DFT results

Calculations on N substituting for O (site 3 of 3) in Sn5O6 (space group P21/c) (8.33% N) with DFT-HSE06 yield a theoretical widest gap in the density of states around E$_F$ of 1.240 eV and a theoretical gap between the highest occupied and lowest unoccupied levels of 0.000 eV.